Simulation summary

Within GGA-PBEsol, Pd₁₂In₃Sn (P4/mmm, tetragonal) is found to have a volume of the conventional unit cell of 250.5 Å³, a number of formula units Z of 1 and a volume per atom of 15.66 Å³.